monoclinic zirconium(IV) oxide, Zr-site Sc; r2SCAN with HSE06 band edges; number of unpaired electrons (q = 0): 1; number of unpaired electrons (q = -1): 0.00
Mg$_6$O$_8$Zr (Fm$\bar{3}$m), Zr-site Al; r2SCAN with HSE06 band edges (remark: further charges may be stable; The perfect crystal gains by a distortion that a defect or a carrier set off in another calculation, so it is probably unstable at 0 K, and these numbers are for the undistorted form; Its formation energy is below zero at every Fermi level, so either the crystal takes up this defect in bulk, or a competing phase that would limit it isn't listed); number of unpaired electrons (q = 0): 1; number of unpaired electrons (q = -1): 0.00
moganite (silicon(IV) oxide) (C2/c), Cu interstitial; r2SCAN with HSE06 band edges; number of unpaired electrons (q = +2): 1; number of unpaired electrons (q = +1): 0.00; number of unpaired electrons (q = -1): 0.00
Ca$_2$O$_8$Pt$_3$ (R$\bar{3}$m), Ca-site La; r2SCAN with HSE06 band edges (remark: further charges may be stable); number of unpaired electrons (q = +1): 0.00; number of unpaired electrons (q = 0): 1
columbite-type zinc metavanadate, O-site Cl, crystallographic site 8d, x/a = 0.08, y/b = 0.12, z/c = 0.6; r2SCAN with HSE06 band edges; number of unpaired electrons (q = +1): 0.00; number of unpaired electrons (q = 0): 1
PZT 80/20 (Cm), missing Pb atom, 2a position with (x, y, z) = (-0.0, 0, 0.8); r2SCAN with HSE06 band edges; number of unpaired electrons (q = -1): 1; number of unpaired electrons (q = -2): 0.00
divanadium pentoxide (C2/m), missing O atom, Wyck. 4i, x/a = 0.15, y/b = 0, z/c = 0.48; r2SCAN+rVV10 with HSE06 band edges (remark: further charges may be stable); number of unpaired electrons (q = +2): 0.00; number of unpaired electrons (q = +1): 1
CuGaMg$_2$S$_4$ (I$\bar{4}$2m), missing Mg atom; r2SCAN with HSE06 band edges (remark: further charges may be stable); number of unpaired electrons (q = -1): 1; number of unpaired electrons (q = -2): 0.00